First-principles data

When hexagonal intermetallic RhGa2Al6 (space group P-62m, No. 189) is calculated with r2SCAN, the Fermi-level density of states is 0.23 per eV per atom.

When LaSc3Fe (space group Pm-3m) is calculated with r2SCAN, the Fermi-level density of states is 0.97 per eV per atom.

We ran r2SCAN on Mg10Ag3Ga3 (space group P-62m) and found that its Fermi-level density of states is 0.24 per eV per atom.

When Nb2V4Co3N3 (space group C2/c) is calculated with r2SCAN, the Fermi-level density of states is 0.67 per eV per atom.

We ran r2SCAN on orthorhombic intermetallic Hf4IrPt3 (space group Pmm2, No. 25) and found that its Fermi-level density of states is 0.59 per eV per atom.

When EuMoON2 (space group P1) is calculated with r2SCAN, the Fermi-level density of states is 0.68 per eV per atom.

We ran r2SCAN on monoclinic intermetallic Au4In (space group P21/c, No. 14) and found that its Fermi-level density of states is 0.27 per eV per atom.

When Hf3TiC2As2 (space group P3m1) is calculated with r2SCAN, the Fermi-level density of states is 0.53 per eV per atom.

We ran r2SCAN on tetragonal intermetallic Pt2PdSn (space group P4/mmm, No. 123) and found that its Fermi-level density of states is 0.20 per eV per atom.

We ran r2SCAN on monoclinic terbium cobalt carbide (Tb4Co2C3) (space group P2/m, No. 10) and found that its Fermi-level density of states is 0.37 per eV per atom.

When orthorhombic intermetallic Cu5In (space group Cmmm, No. 65) is calculated with r2SCAN, the Fermi-level density of states is 0.30 per eV per atom.

We ran r2SCAN on tetragonal strontium gold aluminum silicide (SrAu4Al8Si) (space group P4mm, No. 99) and found that its Fermi-level density of states is 0.27 per eV per atom.